With HSE06, we obtain for ZnCd3Se4 (Amm2) a volume of the unit cell of 461.9 Å³ and a number of atoms in the cell of 16. Calculations on Ba1 Ga2 O6 Pb1 (R-3, rhombohedral) with HSE06 yield a volume of the unit cell (hexagonal axes) of 465.0 Å³, a number of atoms in the cell of 30 and a volume per atom of 15.50 Å³. With PET-OMat-S (machine-learned potential), we obtain for Ir1 Ru1 (R-3m, rhombohedral) a cell volume V (hexagonal axes, 12 atoms) of 169.8 Å³ and a volume per atom of 14.15 Å³. Calculations on zinc-blende aluminum monophosphide with PBE yield a unit-cell volume of 167.2 Å³, a number of atoms in the cell of 8 and a volume per atom of 20.89 Å³. Calculations on CoMnF6 (R-3) with r2SCAN+U yield a unit cell volume (hexagonal axes) of 284.6 Å³, a number of formula units Z of 3 and a volume per atom of 11.86 Å³. Calculations on W4B3 (Pc) with r2SCAN yield a cell volume V (14 atoms) of 160.2 Å³ and a volume per atom of 11.44 Å³. Calculations on Ca3Al2O6 (C3A) (R-3, rhombohedral) with HSE06 yield a unit-cell volume (hexagonal axes) of 2703 Å³ and a number of formula units Z of 18. Calculations on In1 Pt2 Sb1 Sr1 (P21/m, monoclinic) with PBEsol yield a conventional cell volume of 227.2 Å³ and a number of formula units Z of 2. Calculations on TiV2O6 (C2/m) with r2SCAN+U yield a unit cell volume (72 atoms) of 838.8 Å³. Calculations on Cs2AgSb (Cmcm) with HSEsol yield a unit cell volume (16 atoms) of 651.5 Å³. Calculations on In8Bi7P (F-43m) with PET-OMat-S (machine-learned potential) yield a unit cell volume of 2463 Å³ and a number of atoms in the cell of 64. With SCAN, we obtain for Cu1 Sb3 Zr2 (P-4m2, tetragonal) a unit-cell volume of 130.1 Å³ and a number of formula units Z of 1. Calculations on TiCu2 (Cmcm) with r2SCAN yield a conventional cell volume of 156.7 Å³ and a number of formula units Z of 4. With r2SCAN, we obtain for Ag2 Hg1 Sn1 Te4 (I-42m, tetragonal) a cell volume V (Z = 2) of 544.0 Å³. Calculations on Al4 C4 Ti1 (P-3m1, trigonal) with SevenNet-0 (machine-learned potential) yield a unit cell volume of 203.6 Å³ and a number of formula units Z of 2. With PBEsol, we obtain for Ta2NbMoC2 (P3m1) a unit-cell volume of 79.89 Å³, a number of formula units Z of 1 and a volume per atom of 13.32 Å³. Calculations on Os3 Pd4 (C2/m, monoclinic) with r2SCAN yield a unit-cell volume of 202.4 Å³, a number of formula units Z of 2 and a volume per atom of 14.45 Å³. With r2SCAN, we obtain for C1 Hf6 O1 (P-31c, trigonal) a cell volume of 281.9 Å³ and a number of formula units Z of 2. With r2SCAN+rVV10, we obtain for Sc8 Te1 (P-62m, hexagonal) a unit cell volume of 217.8 Å³, a number of atoms in the cell of 9 and a volume per atom of 24.20 Å³. Calculations on Au3 S4 Zr1 (P-43m, cubic) with r2SCAN (remark: doubtful) yield a conventional cell volume of 210.3 Å³ and a number of formula units Z of 1. Calculations on ordered Si0.75Ge0.25 (P3m1, trigonal) with PBEsol yield a volume of the conventional unit cell of 82.38 Å³, a number of atoms in the cell of 4 and a volume per atom of 20.60 Å³. Calculations on Co1 Fe6 Pt1 (Pm-3, cubic) with r2SCAN yield a volume of the unit cell (8 atoms) of 99.44 Å³. Calculations on Cs1 O7 Pb2 Rb1 Sn2 (P3, trigonal) with PBEsol yield a unit cell volume of 286.8 Å³ and a number of atoms in the cell of 13. Calculations on Fe3 Ni4 Pt1 (Cmmm, orthorhombic) with r2SCAN yield a unit-cell volume of 187.7 Å³ and a number of atoms in the cell of 16. Calculations on Pb3 Se4 (Pbam, orthorhombic) with HISS (remark: doubtful: it relaxed to a cell whose proportions differ from the given one's by over 8%) yield a volume of the conventional unit cell (14 atoms) of 421.6 Å³ and a volume per atom of 30.11 Å³. Calculations on Tl5At2F3 (C2/m) with r2SCAN+rVV10 yield a cell volume of 565.2 Å³, a number of formula units Z of 2 and a volume per atom of 28.26 Å³. Calculations on Mg1 Si3 Y4 (I4/mcm, tetragonal) with r2SCAN yield a conventional cell volume of 740.8 Å³ and a number of atoms in the cell of 32. With HSE06, we obtain for MoN (Pnma) a volume of the conventional unit cell (8 atoms) of 78.70 Å³. Calculations on Ga2 S1 Se2 (Cm, monoclinic) with LAK yield a cell volume V (Z = 2) of 253.1 Å³. With r2SCAN, we obtain for Mg2SiO4 (dimagnesium silicate) (Fd-3m, cubic) a conventional cell volume (56 atoms) of 521.9 Å³. With WC, we obtain for Na2BaSiSe4 (I-42m) a unit cell volume (Z = 2) of 443.5 Å³. With r2SCAN, we obtain for Ba3 Bi2 O6 (I4/mmm, tetragonal) a volume of the unit cell of 425.3 Å³, a number of atoms in the cell of 22 and a volume per atom of 19.33 Å³.